Calculated properties

We ran r²SCAN on Mg5W2N7 in P-1 and found that its magnetic moment per formula unit is 0.00 μB.
When Mo6CoRh in Pm-3 is calculated with LDA (remark: another spin order may be lower), the net moment is 1.15 μB/formula unit.
We ran HSE06 on D022 VPt3 (remark: other calculations of this phase find no net moment) and found that its total spin moment is 1.18 μB/formula unit.
We ran GGA-PBEsol on Pd3Co3Si2 in Pmmm (remark: another spin order may be lower) and found that its net magnetisation is 3.21 μB per formula unit.